First-principles data

formula & symmetry & functional & result \\
\hline
MnWO3 & R-3 & r2SCAN+U & n-type DOS effective mass 0.75 m0; conduction band effective density of states Nc at 300 K 1.6e+19 cm^-3; gap to the next-higher conduction band in the same spin channel 0.37 eV; energy offset to the CBM of the other spin channel 0.92 eV; hole effective mass 3.0 m0; effective hole mass for density of states calculations 6.3 m0 \\
YFeF6 & C2/m & r2SCAN+U+rVV10 & n-type DOS effective mass 37 m0; conduction band effective density of states Nc at 300 K 5.6e+21 cm^-3; gap to the next-higher conduction band in the same spin channel 0.00 eV; hole effective mass 9.0 m0; effective hole mass for density of states calculations 11 m0; valence band effective density of states Nv at 300 K 8.7e+20 cm^-3 \\